Computed values

Within MACE-MPA-0 (machine-learned potential), KBiTi2O6 (#38) is found to have a volume of the unit cell (20 atoms) of 254.3 Å³ and a volume per atom of 12.71 Å³. GdCu5 (P6/mmm) was studied in r2SCAN, where its unit-cell volume (Z = 1) equals 88.09 Å³ and its volume per atom equals 14.68 Å³. K2CrS2 (#71) was studied in PBE, where its volume of the conventional unit cell equals 255.7 Å³ and its number of formula units Z equals 2. Ba2In (#62) was studied in PET-OMat-S (machine-learned potential), where its volume of the unit cell equals 541.9 Å³ and its number of formula units Z equals 4.